DFT results

With r²SCAN+U and HSE06, we obtain for Sr3Co2O5Cl2 in #44 (remark: signs depend on the cell's orientation) a d15 coefficient of 3.8 pC/N, a d24 coefficient of -7.3 pC/N, a d31 coefficient of 1.6 pC/N, a d32 coefficient of -7.7 pC/N and a d33 coefficient of 8.5 pC/N.